Computed values

| formula | space group | case | method | remark | result |
|---|---|---|---|---|---|
| KIn3F4 | Pm, no. 6 | - | PBEsol+D3 | - | formation energy -2.14 eV atom⁻¹ |
| Eu2Au6Al3 | R-3c, no. 167 | - | r2SCAN | - | DOS(E_F) 0.56 per eV per atom |
| Zr8AgAl2Bi4N4 | Pm | - | r2SCAN | - | crystallographic density D_x 8.00 g cm⁻³; energy above the convex hull of competing phases 147 meV atom⁻¹; crystal binding energy relative to isolated atoms 5.34 eV atom⁻¹; electronic DOS g(E_F) 0.42 per eV per atom |
| Sr2MgIn | P4/mmm, no. 123 | - | r2SCAN | - | ħω_p (intraband, unscreened) 3.48 eV; minimum principal-axis bare plasma energy ħω_p,min 2.67 eV; lowest-energy plasmon 9.90 eV; −Re(ε)/Im(ε) at a wavelength of 633 nm 0.37; solar absorptance at zero transmittance 36 %; VLT (10 nm film) 30 % |
| scheelite-type BaWO4 | - | - | perturbation theory (r²SCAN+U) | - | ε_∞ (AMSET input) 3.3 |
| SrBiO2Cl | Cmcm | at 300 K | r2SCAN | - | median phonon mean free path for heat conduction 12 nm; median velocity of the phonons responsible for heat conduction 2.1 km/s; κ-weighted median phonon relaxation time 6.6 ps |
| orthorhombic ZnSiN2 | Pna2_1, no. 33 | Ta-for-Zn substitution (TaZn), sublattice concentration 1/8 | PBEsol | doubtful | total spin magnetic moment of the cell 1.074 μB; max. atomic spin moment m_s 0.412 μB |
| GdSnN | P4/nmm, no. 129 | under 1 GPa pressure | mBEEF | - | magnetic moment per atom 2.20 μB/atom |